PBEsol, with HSE06's band energies predicts that w-BN (space group P63mc) (carriers: holes) has a percentage of hole resistivity due to acoustic phonon scattering (rounded to the nearest 5%) of 60 % and a valence-band DOS mass m*_DOS based on HSE06 band energies of 1.20 m0.